DFT results

Within DFT (PBEsol), YVNO in P4/mmm is found to have a net magnetisation of 0.00 μB per formula unit.